{"formula": "orthorhombic PdGaF5", "sg": "Immm", "xc": "r²SCAN shifted to the HSE06 gap", "direct-transition absorption onset at α = 1 × 10⁴ cm⁻¹ [eV]": 3.72, "computed excess of the optical onset over the energy gap [eV]": 0.33, "direct-transition absorption onset at α = 10 × 10⁴ cm⁻¹ [eV]": 4.37, "α_dir(589 nm) [per μm]": 0.00, "ideal solar cell efficiency for a 0.5 μm thick absorber with direct absorption only [%]": 0.6}